Computed values

Task: estimate the r²SCAN result for ZrCoGe3 (space group #57).
Answer: electric field gradient Vzz at Zr -3.06 ×10²¹ V/m², Zr quadrupolar asymmetry parameter ηQ 0.59, magnitude of CQ(Zr) 13.0 MHz, highest-frequency Zr NQR line 3.68 MHz, electric field gradient Vzz at Co -1.25 ×10²¹ V/m² and Co quadrupolar asymmetry parameter ηQ 1

Task: estimate the r²SCAN result for a (101) slab of β-NbO(PO4) (space group #62).
Answer: specific surface energy 1.05 J/m²

Q: What does r²SCAN give for YPS4 (space group #142)?
A: The elastic stiffness constant C11 is 66.0 GPa, the elastic stiffness constant C12 is 31.9 GPa, the elastic stiffness constant C13 is 27.8 GPa, the elastic stiffness constant C33 is 98.9 GPa, the elastic stiffness constant C44 is 27.0 GPa and the elastic stiffness constant C66 is 25.3 GPa.

Q: What does G0W0 from r2SCAN give for Zr4AlC3 (space group #194)?
A: The inelastic lifetime τ of 2 eV electrons in the G0W0 approximation is 10.1 fs, the inelastic mean free path (IMFP) of 2 eV electrons from G₀W₀ is 4.3 nm, the inelastic mean free path (IMFP) of 5 eV electrons from G₀W₀ is 0.8 nm, the G0W0 quasiparticle lifetime of holes 2 eV below the Fermi level is 13.8 fs and the hole λ_inel (2 eV, G₀W₀) is 3.9 nm.

Task: estimate the r2SCAN+U+rVV10 result for PbScO(BO3) (space group #62).
Answer: net magnetization 0.00 Bohr magnetons per atom

Task: estimate the PBEsol result for RhIn2 (space group #225).
Answer: stiffness matrix element C44 31.74 GPa, Poisson's ratio (Voigt–Reuss–Hill average) 0.367, polycrystalline longitudinal sound velocity 4.114 km/s, speed of sound (shear waves, polycrystal) 1.884 km/s and ΘD (elastic) 230.2 K

Task: estimate the a fit to the RPA's screening (on r2SCAN's bands) result for MoTeSe (space group #62).
Answer: inverse screening length 1.31 Å⁻¹

Q: What does r2SCAN+rVV10 give for FrCl4F (space group C2/m)?
A: The n(Cl 3p) per atom summed over filled states is 4.9, the centre of gravity of the occupied Cl 3p states with respect to the top of the valence band is -2.04 eV, the n(F 2p) per atom summed over filled states is 5.6 and the centre of gravity of the occupied F 2p states with respect to the top of the valence band is -1.49 eV.